Calculated properties

When a missing O atom in BaNb₂O₆ (C222₁, no. 20) (8c (-0.0, 0.16, 0.61)) is calculated with DD-RSH-CAM (remark: further charges may be stable; The perfect crystal gains by a distortion that a defect or a carrier set off in another calculation, so it is probably unstable at 0 K, and these numbers are for the undistorted form), the transition level above valence band (+2/+1) is 4.75 eV and the transition level below conduction band (+2/+1) is 0.72 eV.

We ran DFT-r2SCAN on a random solid solution of GaP₁₋ₓAsₓ (x = 0.364) (F4̄3m, no. 216) and found that its mixing energy is 5.7 meV/atom, its interaction parameter is 0.049 eV per shared site, its density is 4.59 g/cm³ and its volume above Vegard's law is -0.1 %.

We ran BEEF-vdW on La₃RuZn₂ (P4/mmm, no. 123) and found that its lowest optical phonon at the zone centre (negative if imaginary) is 60.09 cm⁻¹.

When In₅P₂Sb₃ (Immm, no. 71) is calculated with DFT-r2SCAN, the formation energy is -0.03 eV/atom.

When the O 1s core level of Ca2Ga2O5 (Ima2) is calculated with DFT-HSE06, the binding energy from the valence band top is 527.18 eV.

We ran r2SCAN+rVV10 on AgAsCu₂Te₄ (I4̄2m, no. 121) and found that its electrons per atom (filled shells, Ag 4d) is 9.8, its band centre from the Fermi level (filled shells, Ag 4d) is -4.39 eV, its electrons per atom (filled shells, Cu 3d) is 9.8, its band centre from the Fermi level (filled shells, Cu 3d) is -2.74 eV, its electrons per atom (filled shells, As 4s) is 1.7 and its band centre from the Fermi level (filled shells, As 4s) is -12.16 eV.

When GeLa₂Pd₆ (C2/m, no. 12) is calculated with DFT-r2SCAN, the width of hyperbolic range is 0.00 eV and the mean interband ε2 from 800 to 2500 nm is 26.

We ran r2SCAN+rVV10 on the (100) face of C₁₀H₁₃O₁₁Pr (P1̄, no. 2) (H (out of CH₂O₂) termination above H (out of 3 H), 2 O, half a plane of O, 2 H (out of 3 H), H, CHO₂ (out of CH₂O₂) and O) and found that its outer atoms move out from slab middle (H) is -0.27 Å.

When Lu2TiO5 (Ama2) is calculated with DFT-HSE06, the lattice thermal conductivity along a at 300 K by the Boltzmann equation in HSE06 is 7.23 W/(m K), the lattice thermal conductivity along b at 300 K by the Boltzmann equation in HSE06 is 4.42 W/(m K), the lattice thermal conductivity along c at 300 K by the Boltzmann equation in HSE06 is 4.26 W/(m K), the free path beyond which half of the heat is carried at 300 K by the Boltzmann equation in HSE06 is 64.6 nm, the mean lattice thermal conductivity with one isotope of each element at 300 K by the Boltzmann equation in HSE06 is 5.31 W/(m K) and the share of the heat-carrying phonons' scattering that is by four-phonon collisions at 300 K by the Boltzmann equation in HSE06 is 6.7 %.

When Al₄FeY (Pmma, no. 51) is calculated with DFT-r2SCAN (remark: The state that began with all its spins parallel has moments of quite other sizes, and lies 33 meV per spin above this order in r2SCAN, which is far less than in the model. So its spins don't follow the model, and none of these values can be relied on), the Neel temperature is 378 K, the mean field temperature is 470 K, the magnon bandwidth is 348 meV, the fastest magnon speed is 130 km/s and the slowest magnon speed is 91 km/s.

We ran HSE06+BSE on P2-CoNaO₂ and found that its energy of the lowest bright exciton is 3.617 eV.

When a missing Y atom in NiSbY (F4̄3m, no. 216) (defect formation energy minimized over growth conditions) is calculated with r2SCAN with HSE06 band edges, the formation energy with Fermi level at valence band top (charge 0) is 2.12 eV, the formation energy with Fermi level at valence band top (charge -1) is 2.25 eV, the formation energy with Fermi level at valence band top (charge -2) is 2.55 eV and the formation energy with Fermi level at valence band top (charge -3) is 3.00 eV.

When KAcCu2H6 (C2/c) is calculated with r2SCAN shifted to the HSE06 gap, the refractive index at 589 nm (at 6° from a) is 2.23, the refractive index at 589 nm (along b) is 2.26 and the refractive index at 589 nm (nearly perpendicular to the ab plane) is 2.31.

We ran r2SCAN+rVV10 on Ga₂NiSe₄ (P3̄m1, no. 164) (temperature: 300 K) and found that its lattice thermal conductivity within one 100 nm grain (a) is 8.6 W/(m K), its lattice thermal conductivity within one 100 nm grain (b) is 8.6 W/(m K) and its lattice thermal conductivity within one 100 nm grain (c) is 0.61 W/(m K).

We ran r2SCAN+rVV10 on BiO₃Tl₃ (P2₁/m, no. 11) and found that its computed least direct gap with spin-orbit coupling is 1.26 eV.

We ran DFT-r2SCAN on FeMn₃W₂ (R3̄m, no. 166) and found that its mean Bader charge (W) is 0.15 e, its mean Bader charge (Mn) is 0.01 e and its mean Bader charge (Fe) is -0.32 e.